Simulation summary

- AgAlHg$_{2}$O$_{4}$ (P$\bar{4}$2$_{1}$c): r2SCAN+rVV10 cell volume V (16 atoms) 227.4 Å³